Simulation summary

Crystal & Space group & Method & Remark & Ratio of bulk modulus to shear modulus & Speed of longitudinal sound waves [km s⁻¹] & Shear-wave speed c_s [km s⁻¹] & Mean sound velocity v_m [km s⁻¹] & Debye temperature [K] & Minimal lattice thermal conductivity (k_min) [W m-1 K-1] & experiment \\
\hline
WZ indium monoarsenide & - & r2SCAN+rVV10 & - & 2.14 & 4.16 & 2.23 & 2.49 & 244 & 0.52 & InAs (F-43m): longitudinal speed of sound 4.28 km/s, transverse speed of sound 2.35 km/s, Debye temperature 249 K (bulk value) \\
La6GeS5 & C2/m & r2SCAN+rVV10 & metallic, and in good metals electrons carry most of the heat & 1.81 & 4.99 & 2.81 & 3.13 & 314 & 0.67 & - \\
barium dicarbide & C2/c & r²SCAN & - & 4.02 & 3.79 & 1.64 & 1.85 & 193 & 0.48 & - \\
YbGaAl & P63/mmc & r²SCAN & metallic, and in good metals electrons carry most of the heat & 1.17 & 4.25 & 2.69 & 2.96 & 322 & 0.72 & - \\